Calculated properties

I41/amd Mo2N(001) on Pnnm In4Se3(010) by r²SCAN+rVV10 (remark: this method failed a lab check: work of separation) → work of separation 0.98 J/m²
Ca<sub>2</sub>InO<sub>5</sub>Sc (Cmc2<sub>1</sub>, #36) by DFT (r2SCAN) → mean Bader charge (Ca) 1.58 e, mean Bader charge (Sc) 2.02 e, mean Bader charge (In) 1.87 e, mean Bader charge (O) -1.41 e
BaNi3Si2 (P63/mmc) by DFT (r2SCAN) → mean Bader basin volume (Ba) 26.7 Å³, mean Bader basin volume (Ni) 14.0 Å³, mean Bader basin volume (Si) 16.1 Å³
C<sub>9</sub>H<sub>14</sub>N<sub>2</sub>O<sub>6</sub> (P2<sub>1</sub>, #4) by r²SCAN+rVV10 → volume 8.4 Å³/atom
TiV<sub>2</sub>W (Fm-3m, #225) by DFT (r2SCAN) → formation energy -0.02 eV/atom
C32H24N2O8Rh2 (C2/m), (001) surface, ending in H over C, 2 H, 2 C, 2 C, 2 H, C, H, C, C, 2 H and C2O2, from the bulk band edges by hybrid DFT (HSE06) → surface electron affinity 2.14 eV
CoMnSnTi (F-43m, #216), +1.5% biaxial strain in the (001) plane by HISS → lowest optical phonon at the zone centre (negative if imaginary) 228.4 cm⁻¹
double perovskite IrNaNd<sub>2</sub>O<sub>6</sub>, at 300 K by DFT (r2SCAN) → frequency below which heat is carried (50%) 49 cm-1, frequency below which heat is carried (90%) 145 cm-1
Mn2CrSe3S (Cm), at 300 K by DFT (r2SCAN) → cubic forces at classical thermal displacements percent of harmonic 21, four phonon percent of heat carrying phonons scattering 6, tunnelling percent of conductivity 9
Co<sub>2</sub>Hf<sub>4</sub>Zn<sub>5</sub> (P2/m, #10) by DFT (r2SCAN) → states at Fermi level with spin-orbit coupling 0.55 per eV per atom, cohesive energy with spin-orbit coupling 3.93 eV/atom
Pt<sub>2</sub>S<sub>10</sub>Sn<sub>2</sub>Ta (C2/m, #12) by MACE-MPA-0 (machine-learned potential) (remark: doubtful: it includes the strain energy of another functional's geometry) → formation energy -0.45 eV/atom
VFeSb (F-43m) by DFT (r2SCAN) → density 7.56 g/cm³